Calculations on orthorhombic Sc₂WC₃ [Pbam, orthorhombic] with r²SCAN yield an average atomic basin volume of scandium from Bader analysis of 9.6 Å^3, an average atomic basin volume of tungsten from Bader analysis of 13.7 Å^3 and an average atomic basin volume of carbon from Bader analysis of 12.9 Å^3.
With r²SCAN, we obtain for monoclinic Ca₃Au₃Zn [C2/m, monoclinic] an average atomic basin volume of calcium from Bader analysis of 14.8 Å^3, an average atomic basin volume of gold from Bader analysis of 34.6 Å^3 and an average atomic basin volume of zinc from Bader analysis of 18.4 Å^3.